[GAM] AlAg₆In [#123]: unit cell volume = 150.8 Å³, number of atoms in the cell = 8, volume per atom = 18.85 Å³